Computed values

Ni4Zn3Ge (I4/mmm), (100) surface, 3.8 Å film / HISS (remark: doubtful: it includes the strain energy of another functional's geometry) / surface energy per unit area: 1.53 J m-2
Cu3Pd12Ni (P4/mmm) / r2SCAN / shortest Ni–Pd bond length: 2.70 angstrom / shortest Pd–Pd distance: 2.70 angstrom / shortest Pd–Cu bond length: 2.71 angstrom
HoAsS (Pnma) / r2SCAN / real permittivity ε′ at 633 nm: -1.4 / imaginary part of the dielectric function at 633 nm: 13
Pd2CoFe (Cm) / r2SCAN+SOC / anisotropy constant K: 1.62 MJ/m³ / magnetocrystalline anisotropy (MCA): 0.27 meV per magnetic atom / anisotropy field: 3.2 T / magnetic hardness parameter: 1.12 / theoretical maximum energy product: 321 kJ/m³ / spin-only saturation magnetization μ₀M_s: 1.27 T